r2SCAN+SOC gives La2NiIr4Ga3 (P-4m2) a spin contribution to the magnetization of 0.06 T.